Computed values

C₆H₄CuNO₂ (Fdd2) / r2SCAN + spin-orbit coupling / energy separation of the spin-split valence bands 1 meV / spin splitting of the conduction band 0.00 meV
zinc selenate (Cmcm) / r2SCAN + spin-orbit coupling / energy separation of the spin-split valence bands 0.00 meV / valence-band spin-splitting coefficient α 0.00 eV Å / spin splitting of the conduction band 0.00 meV / linear spin-splitting coefficient of the conduction band 0.00 eV Å
C₁₄H₁₅BrN₂O₄ (P2₁) / r2SCAN + spin-orbit coupling / energy separation of the spin-split valence bands 0.00 meV / spin splitting of the conduction band 1 meV
LiAgTiF₆ (P3̄1c) / r2SCAN + spin-orbit coupling / energy separation of the spin-split valence bands 0.00 meV / valence-band spin-splitting coefficient α 0.00 eV Å / spin splitting of the conduction band 0.00 meV / linear spin-splitting coefficient of the conduction band 0.00 eV Å
C₁₅H₁₃N₅O (P1̄) / r2SCAN + spin-orbit coupling / energy separation of the spin-split valence bands 0.00 meV / valence-band spin-splitting coefficient α 0.00 eV Å / spin splitting of the conduction band 0.00 meV / linear spin-splitting coefficient of the conduction band 0.00 eV Å
Fr4US5 (I4) / r2SCAN + spin-orbit coupling / energy separation of the spin-split valence bands 0.00 meV / spin splitting of the conduction band 7 meV
LuTa₃O₉ (P2₁/m) / r2SCAN + spin-orbit coupling / energy separation of the spin-split valence bands 0.00 meV / valence-band spin-splitting coefficient α 0.00 eV Å / spin splitting of the conduction band 0.00 meV / linear spin-splitting coefficient of the conduction band 0.00 eV Å
Rb₂NaGaI₄ (P2/m) / r2SCAN + spin-orbit coupling / energy separation of the spin-split valence bands 0.00 meV / valence-band spin-splitting coefficient α 0.00 eV Å / spin splitting of the conduction band 0.00 meV / linear spin-splitting coefficient of the conduction band 0.00 eV Å
SrScSi4N7 (P63mc) / r2SCAN + spin-orbit coupling / energy separation of the spin-split valence bands 0.00 meV / spin splitting of the conduction band 0.00 meV
Ca₃Th₂ZrN₆ (C2/m) / r2SCAN + spin-orbit coupling / energy separation of the spin-split valence bands 0.00 meV / valence-band spin-splitting coefficient α 0.00 eV Å / spin splitting of the conduction band 0.00 meV / linear spin-splitting coefficient of the conduction band 0.00 eV Å
Ba₂LaNbO₆ (P2₁/c) / r2SCAN + spin-orbit coupling / energy separation of the spin-split valence bands 0.00 meV / valence-band spin-splitting coefficient α 0.00 eV Å / spin splitting of the conduction band 0.00 meV / linear spin-splitting coefficient of the conduction band 0.00 eV Å
K2S2 (P-62m) / r2SCAN + spin-orbit coupling / energy separation of the spin-split valence bands 0.00 meV / spin splitting of the conduction band 0.00 meV
SeS (Fddd) / r2SCAN + spin-orbit coupling / energy separation of the spin-split valence bands 0.00 meV / valence-band spin-splitting coefficient α 0.00 eV Å / spin splitting of the conduction band 0.00 meV / linear spin-splitting coefficient of the conduction band 0.00 eV Å
Rb2Cd2InCl7 (I4/mmm) / r2SCAN + spin-orbit coupling / energy separation of the spin-split valence bands 0.00 meV / valence-band spin-splitting coefficient α 0.00 eV Å / spin splitting of the conduction band 0.00 meV / linear spin-splitting coefficient of the conduction band 0.00 eV Å
C11H14ClNO (P-1) / r2SCAN + spin-orbit coupling / energy separation of the spin-split valence bands 0.00 meV / valence-band spin-splitting coefficient α 0.00 eV Å / spin splitting of the conduction band 0.00 meV / linear spin-splitting coefficient of the conduction band 0.00 eV Å
C₂₆H₃₁NO₄ (P1) / r2SCAN + spin-orbit coupling / energy separation of the spin-split valence bands 0.00 meV / spin splitting of the conduction band 0.00 meV
KTl₂InBr₄ (P2/m) / r2SCAN + spin-orbit coupling / energy separation of the spin-split valence bands 0.00 meV / valence-band spin-splitting coefficient α 0.00 eV Å / spin splitting of the conduction band 0.00 meV / linear spin-splitting coefficient of the conduction band 0.00 eV Å
tin(II) sulfide (Fddd) / r2SCAN + spin-orbit coupling / energy separation of the spin-split valence bands 0.00 meV / valence-band spin-splitting coefficient α 0.00 eV Å / spin splitting of the conduction band 0.00 meV / linear spin-splitting coefficient of the conduction band 0.00 eV Å
La₂(HPO₃)₃·H₂O (C2/c) / r2SCAN + spin-orbit coupling / energy separation of the spin-split valence bands 0.00 meV / valence-band spin-splitting coefficient α 0.00 eV Å / spin splitting of the conduction band 0.00 meV / linear spin-splitting coefficient of the conduction band 0.00 eV Å
CaZrWO₆ (P3̄1c) / r2SCAN + spin-orbit coupling / energy separation of the spin-split valence bands 0.00 meV / valence-band spin-splitting coefficient α 0.00 eV Å / spin splitting of the conduction band 0.00 meV / linear spin-splitting coefficient of the conduction band 0.00 eV Å
C₆H₁₆ClN (P31c) / r2SCAN + spin-orbit coupling / energy separation of the spin-split valence bands 2 meV / spin splitting of the conduction band 0.00 meV
C₁₅H₆F₄INO (P2₁) / r2SCAN + spin-orbit coupling / energy separation of the spin-split valence bands 12 meV / valence-band spin-splitting coefficient α 0.09 eV Å / spin splitting of the conduction band 6 meV / linear spin-splitting coefficient of the conduction band 0.05 eV Å
Cs₂SnBr₅Cl (I4mm) / r2SCAN + spin-orbit coupling / energy separation of the spin-split valence bands 0.00 meV / spin splitting of the conduction band 0.00 meV
Ga₂TeS₂ (I4₁md) / r2SCAN + spin-orbit coupling / energy separation of the spin-split valence bands 0.00 meV / valence-band spin-splitting coefficient α 0.05 eV Å / spin splitting of the conduction band 1 meV / linear spin-splitting coefficient of the conduction band 0.13 eV Å
C₁₀H₁₆Cl₃N₅Os (C2/c) / r2SCAN + spin-orbit coupling / energy separation of the spin-split valence bands 0.00 meV / valence-band spin-splitting coefficient α 0.00 eV Å / spin splitting of the conduction band 0.00 meV / linear spin-splitting coefficient of the conduction band 0.00 eV Å
Zn₂HfO₄ (C2/m) / r2SCAN + spin-orbit coupling / energy separation of the spin-split valence bands 0.00 meV / valence-band spin-splitting coefficient α 0.00 eV Å / spin splitting of the conduction band 0.00 meV / linear spin-splitting coefficient of the conduction band 0.00 eV Å
K₂MgBe₂Se₄ (C2/m) / r2SCAN + spin-orbit coupling / energy separation of the spin-split valence bands 0.00 meV / valence-band spin-splitting coefficient α 0.00 eV Å / spin splitting of the conduction band 0.00 meV / linear spin-splitting coefficient of the conduction band 0.00 eV Å
AgTaBr6 (C2/m) / r2SCAN + spin-orbit coupling / energy separation of the spin-split valence bands 0.00 meV / valence-band spin-splitting coefficient α 0.00 eV Å / spin splitting of the conduction band 0.00 meV / linear spin-splitting coefficient of the conduction band 0.00 eV Å
potassium tetrabromomercurate (Pbam) / r2SCAN + spin-orbit coupling / energy separation of the spin-split valence bands 0.00 meV / valence-band spin-splitting coefficient α 0.00 eV Å / spin splitting of the conduction band 0.00 meV / linear spin-splitting coefficient of the conduction band 0.00 eV Å
Ba₆ZrO₈ (Fm3̄m) / r2SCAN + spin-orbit coupling / energy separation of the spin-split valence bands 0.00 meV / valence-band spin-splitting coefficient α 0.00 eV Å / spin splitting of the conduction band 0.00 meV / linear spin-splitting coefficient of the conduction band 0.00 eV Å
MgZnTe2 (Pna21) / r2SCAN + spin-orbit coupling / energy separation of the spin-split valence bands 0.00 meV / spin splitting of the conduction band 0.00 meV
Na2P2S6 (P21/m) / r2SCAN + spin-orbit coupling / energy separation of the spin-split valence bands 0.00 meV / valence-band spin-splitting coefficient α 0.00 eV Å / spin splitting of the conduction band 0.00 meV / linear spin-splitting coefficient of the conduction band 0.00 eV Å